MoV5 (C2/m, #12), (100) surface plane, 11.0-Å-thick slab / optB88-vdW (remark: doubtful: it includes the strain energy of another functional's geometry) / surface energy 2.9 J m-2
CaSrBa2 (F-43m, #216) / HSE (remark: doubtful) / mean magnitude of the group velocity on the Fermi surface 2.450 10⁵ m/s